r²SCAN gives a self-trapped electron in clinopyroxene MgGeO3 [C2/c] (remark: no self-trapped carrier was found) a trapping energy of 0.00 eV.
r²SCAN gives a self-trapped electron polaron in monoclinic Li<sub>3</sub>BN<sub>2</sub> (remark: the carrier may be free) a trapping energy of 0.42 eV, a level below conduction band of 1.99 eV and a distortion energy of 1.57 eV.